First-principles data

formula & space group & case & functional & remark & result \\
\hline
ordered Hg0.25Cd0.75S & Pmn21, #31 & - & r2SCAN+rVV10 & - & shear modulus 15.1 GPa; Young's modulus 42.0 GPa; Poisson ratio 0.39; density 5.49 g/cm³; hydrostatic bulk modulus 62.5 GPa; universal anisotropy index 0.23 \\
Bi4Rh4O13 & F-43m, #216 & - & DFT (r2SCAN) & - & density 9.21 g/cm³; energy above competing phases 21 meV/atom; cohesive energy 4.30 eV/atom; states at Fermi level 0.43 per eV per atom \\
Ge2SiS4 (110) surface & P21/c, #14 & GeS termination above S, from the bulk band edges & hybrid DFT (HSE06) & - & surface electron affinity 3.16 eV \\
Ga2Se5 & C2/c, #15 & - & DFT (r2SCAN) & - & energy of formation -0.48 eV/atom \\
SrIr2Ga3 & Cmcm, #63 & - & DFT (r2SCAN) & - & states at Fermi level with spin-orbit coupling 0.37 per eV per atom \\
Ba2CdAmO6 & Fm-3m, #225 & - & r2SCAN shifted to the HSE06 gap & - & direct absorption at 589 nm 0.00 per μm; efficiency of an ideal solar cell 0.5 μm thick by direct absorption 4.7 % \\
(La2O3)0.538(Ta2O5)0.349(BaO)0.113 glass & - & - & r2SCAN with HSE06's shift & a learned potential made the glass & calculated Tauc gap 5.111 eV; refractive index at 633 nm 2.062 \\
ZrW3O8 & P1, #1 & - & DFT (r2SCAN) & - & energy of formation -2.20 eV/atom \\